KBC5 [P-6m2], carriers: electrons
functional: DFT-HSE06
minimum vertical separation between the two lowest conduction bands near the CBM (HSE06, up to 5 eV): 0.00 eV